DFT results

Li4NbO5 [C2/c] | spin-polarised G0W0 from HSE06 | HSE06+G0W0 offset of the lowest empty d level above the conduction band minimum 2.80 eV
h-Fe3O4 [Cmcm] | spin-polarised G0W0 from HSE06 | HSE06+G0W0 offset of the lowest empty d level above the conduction band minimum 0.00 eV